First-principles data

Q: What does dielectric-dependent PBE0 give for amorphous Be2Ga2O5 on GaN (remark: a learned potential made the glass)?
A: The calculated gate dielectric bandgap is 5.96 eV.